Simulation summary

Calculations on cubic MgNiF$_6$ (space group Fm$\bar{3}$m, no. 225) with r2SCAN meta-GGA yield a total spin moment of 0.00 μB per formula unit.

With r2SCAN+rVV10, we obtain for triclinic PbGeS$_2$ (space group P$\bar{1}$, no. 2) a total spin moment of 0.00 μB per formula unit.

Calculations on tetragonal Cs$_4$PaO$_5$ (space group I4, no. 79) with r2SCAN+rVV10 yield a total spin moment of 1.0 μB per formula unit.

Calculations on orthorhombic CsAgSiTe$_3$ (space group P222$_1$, no. 17) with r2SCAN meta-GGA yield a total spin moment of 0.00 μB per formula unit.

Calculations on trigonal palladium trifluoride (space group P321, no. 150) with r2SCAN meta-GGA yield a total spin moment of 0.33 μB per formula unit.

With HSE06 hybrid DFT, we obtain for orthorhombic PrTeI (space group Pmmn, no. 59) (remark: 4f moments left out) a total spin moment of 0.00 μB per formula unit.

Calculations on hexagonal Mn$_2$BiCl (space group P$\bar{6}$m2, no. 187) with GGA-PBE yield a total spin moment of 0.00 μB per formula unit.

Calculations on Ca3BiH4 (space group P4/mmm) with r2SCAN meta-GGA yield a total spin moment of 0.00 μB per formula unit.

Calculations on cubic Pa$_3$Sb$_4$ (space group I$\bar{4}$3d, no. 220) with GGA-PBEsol yield a total spin moment of 0.00 μB per formula unit.

Calculations on FeSi-type rhodium germanide with r2SCAN meta-GGA yield a total spin moment of 0.00 μB per formula unit.

Calculations on Zr3VN4 (space group Pm-3m) with RPBE yield a total spin moment of 0.00 μB per formula unit.

Calculations on cubic VPd$_3$ (space group Pm$\bar{3}$m, no. 221) with DFT-LDA (remark: not the ground state) yield a total spin moment of 1.26 μB per formula unit.

With r2SCAN+rVV10, we obtain for triclinic In$_2$GeS$_5$ (space group P$\bar{1}$, no. 2) a total spin moment of 0.00 μB per formula unit.

Calculations on tetragonal Sc$_4$CSb$_2$ (space group I4/mmm, no. 139) with r2SCAN+rVV10 (remark: the magnetic order is undecided) yield a total spin moment of 1.21 μB per formula unit.

Calculations on cubic dicobalt silicide (space group Fm$\bar{3}$m, no. 225) with DFT-LDA yield a total spin moment of 0.26 μB per formula unit.

Calculations on orthorhombic Ba$_2$AgAuPb$_6$ (space group Amm2, no. 38) with r2SCAN meta-GGA yield a total spin moment of 0.00 μB per formula unit.